Calculated properties

hybrid DFT (HSE06) run on amorphous ZrSiO4, Cu interstitial (Cu_{i}), ⟨…⟩ over sites (remark: this method missed its lab check; a learned potential made the glass) finished: ε_vert(-1→0) − E_VBM = 2.21 eV, -1 → 0 charge transition level below the conduction band bottom, atoms fixed in the relaxed structure of charge state -1 = 3.36 eV
PET-OMat-S (machine-learned potential) run on Ba3Lu2S6 in I4/mmm, no. 139 finished: enthalpy of formation = -2.06 eV per atom
hybrid DFT (HSE06) run on PaTcTe6SO16(SO4)3 in P1, no. 1 finished: calculated bandgap = 2.67 eV
DFT (r2SCAN) run on Pd4PtAu in P4/mmm, no. 123 finished: absolute value of the spin moment μS at the Pt site (SOC included) = 0.43 μB, net spin moment μS from a spin-orbit calculation = 1.50 μB per formula unit
DFT (r2SCAN) run on Ta3W2Mo3 in Pmmm, no. 47 finished: reflectivity for light of wavelength 450 nm = 54 %, reflectivity for light of wavelength 550 nm = 52 %, reflectivity for light of wavelength 633 nm = 58 %, reflectivity for light of wavelength 650 nm = 59 %
r²SCAN with HSE06 band edges run on Ruddlesden-Popper SrLa2Al2O7 in I4/mmm, no. 139, Al-site Si (Si_{Al}), under the most favorable growth conditions for the defect (remark: further charges may be stable) finished: formation energy (EF = Eg/2) = 0.13 eV
r²SCAN+rVV10 with HSE06 band edges run on In2Te2Se in Cc, no. 9, Se antisite on the In site (Se_{In}), Wyck. 4a, frac. coords. 0.05 0.26 0.51, most defect-favoring growth limit finished: formation energy (EF = Eg/2) = 1.70 eV
hybrid DFT (HSE06) run on AuAg in R-3m finished: calculated bandgap = 0.00 eV